Computed values

NaCuP2O6 (C2/c); r2SCAN; cell volume V: 480.0 Å³; number of atoms in the cell: 40
tetragonal AuCuGa₂Se₄ (I-4); SCAN+rVV10; cell volume V (16 atoms): 363.4 Å³
trigonal Al₂WSiON₄ (P3m1); r2SCAN+rVV10; cell volume V (9 atoms): 92.88 Å³; volume per atom: 10.32 Å³
scheelite-type YVO₄; r2SCAN; cell volume V (Z = 4): 283.2 Å³
monoclinic MgSn₂ (C2/m); PBEsol; cell volume V: 294.6 Å³; number of atoms in the cell: 12
monoclinic ZrTi₃Pd₄In₂Sb₂ (C2); PBEsol; cell volume V: 472.1 Å³; number of formula units Z: 2
hexagonal LiGaGe (P6₃mc); r2SCAN; cell volume V (6 atoms): 102.3 Å³
monoclinic Na₂AgAuS₂ (C2/m); r2SCANh; cell volume V (12 atoms): 259.1 Å³; volume per atom: 21.59 Å³
monoclinic CuGaTeS (Cc); r2SCAN+rVV10; cell volume V: 356.8 Å³; number of formula units Z: 4; volume per atom: 22.30 Å³
tetragonal CsKAu₄P₂ (I-4m2); r2SCAN+rVV10; cell volume V (16 atoms): 497.8 Å³
hexagonal Nb₂RuAg₃ (P6₃/mmc); HSE06; cell volume V: 205.6 Å³; number of formula units Z: 2; volume per atom: 17.13 Å³
tetragonal CsCuVN₂ (P-4m2); SevenNet-0 (machine-learned potential); cell volume V (5 atoms): 85.11 Å³
tetragonal BaPd₂P₂ (P4/mmm); PBEsol; cell volume V (5 atoms): 100.4 Å³
La2CuGaO6 (C2/m); r2SCAN; cell volume V (20 atoms): 234.6 Å³; volume per atom: 11.73 Å³
tetragonal KAlGeO₄ (I-4); PBEsol; cell volume V (Z = 2): 224.7 Å³
B2 TmIn; r2SCAN; cell volume V: 50.38 Å³; number of atoms in the cell: 2
monoclinic Ni₅O₆ (C2/m); r2SCAN+U; cell volume V (Z = 2): 211.4 Å³; volume per atom: 9.610 Å³
ScNiZnAl (F-43m); MACE-MPA-0 (machine-learned potential); cell volume V: 240.3 Å³; number of atoms in the cell: 16; volume per atom: 15.02 Å³
orthorhombic Pt₃Cu₂Zn (Cmmm); r2SCAN; cell volume V: 164.2 Å³; number of atoms in the cell: 12
monoclinic LiZn₅Ta₅O₁₇(SO₄) (Cc); r2SCANh; cell volume V (Z = 4): 1658 Å³
trigonal Mg₃SeTe₂ (P3m1); PBE; cell volume V: 190.8 Å³; number of atoms in the cell: 6; volume per atom: 31.80 Å³
orthorhombic Ti₂WAu (Ama2); PET-OMAD-S (machine-learned potential); cell volume V (Z = 4): 253.2 Å³
cubic Ni₂Sn (Fd-3m); r2SCAN; cell volume V (Z = 8): 328.8 Å³
hexagonal LuSc (P-6m2); r2SCAN+D3(BJ)-ATM; cell volume V: 53.05 Å³; number of formula units Z: 1; volume per atom: 26.53 Å³